First-principles data

When GdSbO2Br2 (space group P4mm, #99) is calculated with r2SCAN+rVV10, the volume of the conventional unit cell is 117.5 Å³ and the number of atoms in the cell is 6. When the calcium copper germanide CaCuGe (space group P-6m2, #187) is calculated with mBEEF (remark: doubtful: it relaxed to a cell whose proportions differ from the given one's by over 8%), the conventional cell volume is 61.86 Å³ and the number of atoms in the cell is 3. We ran r2SCAN meta-GGA on RbLi2BrCl2 (space group Immm, #71) and found that its unit-cell volume is 294.3 Å³ and its number of atoms in the cell is 12. We ran PET-MAD-S 1.6 (machine-learned potential) on KNaMg2P2 (space group P4mm) and found that its cell volume (6 atoms) is 139.8 Å³. We ran r2SCAN meta-GGA on the lithium gadolinium gold oxide LiGd4AuO8 (space group Cmmm, #65) and found that its unit cell volume (Z = 2) is 366.0 Å³. When the magnesium zinc oxide Mg3ZnO4 (space group R-3m, #166) is calculated with r2SCAN meta-GGA, the unit cell volume (hexagonal axes, 24 atoms) is 225.6 Å³. We ran DFT-LDA on the lanthanum scandium oxide La5ScO9 (space group P3m1, #156) and found that its unit-cell volume (Z = 1) is 221.7 Å³. When Ca5Cd4Sn (space group P4/mmm) is calculated with r2SCAN meta-GGA, the unit cell volume (Z = 1) is 277.8 Å³ and the volume per atom is 27.78 Å³. We ran GGA-PBEsol on Mg2Hg2Se3Te (space group P3m1) and found that its cell volume V is 232.9 Å³ and its number of formula units Z is 1. When intermetallic WRu7 (space group P-6m2, #187) is calculated with r2SCAN meta-GGA, the cell volume (Z = 1) is 110.2 Å³. When intermetallic Ta3Pb (space group Pm-3n, #223) is calculated with GGA-PBEsol, the unit-cell volume (8 atoms) is 149.8 Å³ and the volume per atom is 18.73 Å³. When the barium zinc phosphide Ba3Zn2P4 (space group C2/m, #12) is calculated with r2SCAN meta-GGA, the conventional cell volume (Z = 2) is 465.9 Å³.